Computed values

Compound	Space group	Case	Method	Result
Ba2NdCu2NbO8	P4/mmm, tetragonal	-	r2SCAN+U	volume 13 Å³/atom
CsRh2P2	I4/mmm	(001) surface	DFT (r2SCAN)	surface energy 0.3 J/m2
CuBe2AlTe4	I-42m, tetragonal	-	AMSET without the carriers' screening of phonons (r2SCAN's bands fitted to HSE06's, with spin-orbit coupling)	share of polar phonons in the pure crystal's scattering of electrons at 900 K 90 %; ratio of the best axis's peak power factor with electrons at 900 K by AMSET to the worst axis's at that doping 1.3; peak power factor with electrons at 900 K by AMSET along the best axis 53.0 μW/(cm K²); conductivity with 10¹⁹ electrons per cm³ at 900 K by AMSET 53 S/cm; mobility with 10¹⁹ electrons per cm³ at 900 K by AMSET 33 cm²/(V s)
CoPt (101) [P4/mmm] on CrI3 (0001) [R-3]	-	-	r2SCAN+rVV10	shortest distance across 2.76 Å; interface dipole 0.20 eV